First-principles data

UIn$_{3}$Cl$_{7}$ (Cm) was studied in r2SCAN+U, where its electron density of states mass equals 3.7 m_e, its effective density of conduction states at 300 K equals 1.8e+20 per cm³, its distance to the next conduction band of its spin equals 0.14 eV, its distance to the conduction bottom of the other spin equals 1.06 eV, its hole mass equals 1.0 m_e and its hole density of states mass equals 0.63 m_e.
Within r2SCAN+rVV10, Au$_{4}$Ba$_{3}$Sb$_{2}$ (C2/m) is found to have a colour CIELAB (L*) of 75, a colour CIELAB (a*) of -6, a colour CIELAB (b*) of 6 and a colour CIELAB (C*) of 9.
Tl2Cu3RuF12 (C2/m) was studied in DFT-r2SCAN, where its sizes of spin moments (with spin-orbit coupling, Cu) equals 0.76 μB, its sizes of spin moments (with spin-orbit coupling, Ru) equals 1.17 μB and its net spin moment (with spin-orbit coupling) equals 2.99 μB per formula unit.
tetragonal Ag2 Be1 S4 Si1 (I4̄, No. 82) was studied in DFT-r2SCAN (remark: signs depend on the cell's orientation), where its piezoelectric strain coefficient (d14) equals 13.3 pC/N, its piezoelectric strain coefficient (d15) equals -0.3 pC/N, its piezoelectric strain coefficient (d31) equals 0.6 pC/N and its piezoelectric strain coefficient (d36) equals 1.8 pC/N.
Ir$_{6}$Ti$_{2}$B (P4/mmm) was studied in DFT-r2SCAN, where its resistivity times mean free path along worst axis equals 22.2 ×10⁻¹⁶ Ω m².
Within DFT-r2SCAN, Ag$_{4}$NiY$_{5}$ (P4/mmm) is found to have a mean Bader charge (Y) of 1.57 e, a mean Bader charge (Ni) of -1.67 e and a mean Bader charge (Ag) of -1.54 e.
Within DFT-r2SCAN, a (010) slab of wolframite-type TaGaO$_{4}$ (outermost layer 2 O, subsurface Ga, from the bulk band edges) is found to have a surface ionization energy of 7.74 eV.
Within r2SCAN+rVV10, gamma-TiAl (P4/mmm) is found to have a lattice constant a of 2.805 Å and a lattice constant c of 4.065 Å. As measured, TiAl (tetragonal P4/mmm) has a = 2.826, c = 4.074 Å (phase in multiphase Dy-doped Ti-Al alloy, XRD Rietveld refinement).
A (11-20) slab of ordered Zr$_{0.75}$Ti$_{0.25}$As (P3m1) (3.7 Å film) was studied in DFT-r2SCAN, where its calculated band gap equals 0.00 eV.
Co2AlGe2 (P-3m1) was studied in DFT-r2SCAN, where its absorption of a small sphere in water (400 to 700 nm) equals 15 μm²/μm³ and its absorption of a small sphere in water (700 to 1350 nm) equals 6.1 μm²/μm³.
Within r2SCAN+U, orthorhombic NdCoO3 (Pnma) is found to have a vibrational free energy (50 K) of 66 meV/atom, a vibrational free energy (100 K) of 65 meV/atom, a vibrational free energy (200 K) of 57 meV/atom, a vibrational free energy (298 K) of 41 meV/atom, a vibrational free energy (600 K) of -42 meV/atom and a vibrational free energy (1000 K) of -209 meV/atom.
RhTi$_{3}$N (Cmcm) was studied in DFT-r2SCAN, where its formation energy equals -1.21 eV per atom.
Within DFT-r2SCAN, AuSc$_{2}$Si$_{2}$ (P4/mbm) is found to have a colour CIELAB (L*) of 74, a colour CIELAB (a*) of 0.00, a colour CIELAB (b*) of 0.00 and a colour CIELAB (C*) of 1.
Within PET-OMat-S (machine-learned potential), KAgTlAlS4 (I-4) is found to have a bulk modulus of 39 GPa.
Ru5Pt2 (Immm) was studied in DFT-PBEsol, where its volume equals 13.8 Å³ per atom.
Within r2SCAN+rVV10, HfS$_{2}$ (R-3m) (at 300 K) is found to have a median speed (heat carriers along the best direction) of 2.5 km/s and a median lifetime (heat carriers along the best direction) of 22 ps.
Within DFT-r2SCAN, Sc8Cu2Ag (C2/m) is found to have a states at the Fermi level of 0.66 per eV per atom.
Within PET-OMAD-S (machine-learned potential), a neutral Ge-on-Rh antisite in YRhGe (Pnma) (24-atom cell, from the pure elements) is found to have a formation energy of 1.20 eV.
RhNiCs$_{2}$S$_{4}$ (P2/c) (2 + 2 superlattice) was studied in DFT-HSE06, where its formation energy equals -0.75 eV per atom.
a hexagonal Pt$_{2}$Si$_{3}$ (0001)/fcc Rh (111) stack was studied in r2SCAN+rVV10, where its work of separation equals 3.99 J/m², its shortest distance across equals 2.24 Å and its contact potential equals -0.498 eV.
AlAu$_{2}$Ti$_{3}$ (P4/mmm) was studied in DFT-r2SCAN, where its site moments (Al) equals -0.04 μB.
Within PET-OMAD-S (machine-learned potential), fergusonite NbLaO$_{4}$ (+1.2% biaxial strain in the (001) plane) is found to have an energy relative to the unstrained cell of 1.723 meV/atom and a mean in-plane stress, positive in tension of 1.569 GPa.
A neutral Mn self-interstitial in MnCs$_{2}$Cl$_{4}$ (C2/m) (28-atom cell) was studied in DFT-PBEsol, where its largest shift of a host atom equals 1.185 Å.
Within r2SCAN+rVV10, Au4PCl (R-3m) is found to have a formation energy of 0.06 eV per atom.
Within DFT-HSE06, a (111) slab of Cs$_{3}$CoN$_{6}$O$_{12}$ (Fm-3) (outermost layer a half-occupied layer of Cs, subsurface 3 O, from the bulk band edges) is found to have a surface electron affinity of 1.80 eV.
Within PBE0, a pair made of substitutional S on the O site and interstitial F in monoclinic HfO$_{2}$ (remark: S_O–F_i can rearrange into a lower defect) is found to have a transition level above valence band (+2/+1) of 2.14 eV and a transition level above valence band (+1/-1) of 3.12 eV.
SrTaIr (P4/nmm) was studied in DFT-HSE06, where its volume equals 25.9 Å³ per atom.
Substitutional P on the Se site in GeAsSe (Pnna) was studied in r2SCAN+rVV10 with HSE06 band edges, where its emission width at 300 K (electron capture at charge 0) equals 0.24 eV.
Within DFT-r2SCAN, B2 IrZr is found to have a reflectance (450 nm) of 38 %, a reflectance (550 nm) of 29 %, a reflectance (633 nm) of 54 % and a reflectance (650 nm) of 60 %.
CuMoVTi (F-43m) was studied in MACE-MPA-0 (machine-learned potential), where its lowest optical phonon at the zone centre (negative if imaginary) equals 159.7 cm⁻¹.
Within r2SCAN+rVV10 shifted to the HSE06 gap, C16H16CdN6O8 (P-1) is found to have an onset of direct absorption at 1 per μm of 4.33 eV, a calculated onset above band gap of 0.04 eV, a direct absorption at 589 nm of 0.00 per μm and an efficiency of an ideal solar cell 0.5 μm thick by direct absorption of 0.0 %.
Within G0W0 from r2SCAN, ScCuO$_{3}$ (Pnma) (start: r²SCAN) is found to have a band gap by G0W0 from r2SCAN of 1.56 eV, a least direct gap within one spin by G0W0 from r2SCAN of 1.62 eV, a splitting of the conduction edge between the spins by G0W0 from r2SCAN of 0.00 eV and a splitting of the valence edge between the spins by G0W0 from r2SCAN of 0.00 eV.